Calculated properties

Calculations on valence-band holes in BiSeI (Pnma) with HSE06 + spin-orbit coupling yield a Seebeck coefficient (1e+18 cm⁻³ doping, 300 K) of 599 μV K⁻¹, a Seebeck coefficient (1e+19 cm⁻³ doping, 300 K) of 402 μV K⁻¹, a Seebeck coefficient (1e+20 cm⁻³ doping, 300 K) of 214 μV K⁻¹ and a Seebeck coefficient (1e+21 cm⁻³ doping, 300 K) of 72 μV K⁻¹.
With HSE06 + spin-orbit coupling, we obtain for electrons in SrY2O4 (Pnma) a Seebeck coefficient (1e+18 cm⁻³ doping, 300 K) of -467 μV K⁻¹, a Seebeck coefficient (1e+19 cm⁻³ doping, 300 K) of -273 μV K⁻¹, a Seebeck coefficient (1e+20 cm⁻³ doping, 300 K) of -107 μV K⁻¹ and a Seebeck coefficient (1e+21 cm⁻³ doping, 300 K) of -25 μV K⁻¹.
With r2SCAN + spin-orbit coupling, we obtain for valence-band holes in SrPtGe3 (I4mm) (remark: The undoped crystal's own electrons and holes change the coefficient by 10 μV/K or more up to 10²¹ per cm³ at 300 K, up to 10²¹ at 600 K and up to 10²¹ at 900 K, and the second set's often at heavier doping and lower temperature too. Those values, of which some even have their sign reversed, hang on the overlap, and on giving electrons and holes the same relaxation time. HSE06 gives these bands no gap) a Seebeck coefficient (1e+18 cm⁻³ doping, 300 K) of -3 μV K⁻¹, a Seebeck coefficient (1e+19 cm⁻³ doping, 300 K) of -3 μV K⁻¹, a Seebeck coefficient (1e+20 cm⁻³ doping, 300 K) of -3 μV K⁻¹ and a Seebeck coefficient (1e+21 cm⁻³ doping, 300 K) of -2 μV K⁻¹.
Calculations on valence-band holes in Ti3O3N2 (Cmcm) with r2SCAN + spin-orbit coupling yield a Seebeck coefficient (1e+18 cm⁻³ doping, 300 K) of 482 μV K⁻¹, a Seebeck coefficient (1e+19 cm⁻³ doping, 300 K) of 287 μV K⁻¹, a Seebeck coefficient (1e+20 cm⁻³ doping, 300 K) of 117 μV K⁻¹ and a Seebeck coefficient (1e+21 cm⁻³ doping, 300 K) of 39 μV K⁻¹.